{"formula": "a-As44Se56", "xc": "r2SCAN+rVV10", "remark": "a learned potential made the glass; this method failed its lab check; its conductivities tend to be low", "Allen–Feldman thermal conductivity κ_AF at T = 600 K [W m-1 K-1]": 0.157}
{"formula": "amorphous 49.4ZrO2·23.5La2O3·18.5BaO·8.6GeO2", "xc": "r2SCAN+rVV10", "remark": "a learned potential made the glass; this method failed its lab check; its conductivities tend to be low", "Allen–Feldman thermal conductivity κ_AF at T = 100 K [W m-1 K-1]": 0.376, "Allen–Feldman thermal conductivity κ_AF at T = 150 K [W m-1 K-1]": 0.503, "Allen–Feldman thermal conductivity κ_AF at T = 200 K [W m-1 K-1]": 0.591, "Allen–Feldman thermal conductivity κ_AF at T = 250 K [W m-1 K-1]": 0.650, "Allen–Feldman thermal conductivity κ_AF at T = 400 K [W m-1 K-1]": 0.738, "Allen–Feldman thermal conductivity κ_AF at T = 500 K [W m-1 K-1]": 0.764}
{"formula": "a-Ge21As46Se33", "xc": "r2SCAN+rVV10", "remark": "a learned potential made the glass; this method failed its lab check; its conductivities tend to be low", "Allen–Feldman thermal conductivity κ_AF at T = 100 K [W m-1 K-1]": 0.139, "Allen–Feldman thermal conductivity κ_AF at T = 150 K [W m-1 K-1]": 0.149, "Allen–Feldman thermal conductivity κ_AF at T = 200 K [W m-1 K-1]": 0.153, "Allen–Feldman thermal conductivity κ_AF at T = 250 K [W m-1 K-1]": 0.156, "Allen–Feldman thermal conductivity κ_AF at T = 400 K [W m-1 K-1]": 0.158, "Allen–Feldman thermal conductivity κ_AF at T = 500 K [W m-1 K-1]": 0.159}
{"formula": "amorphous 48.1Ga2O3·51.9ZnO", "xc": "r2SCAN+rVV10", "remark": "a learned potential made the glass; this method failed its lab check; its conductivities tend to be low", "Allen–Feldman thermal conductivity κ_AF at T = 600 K [W m-1 K-1]": 0.935}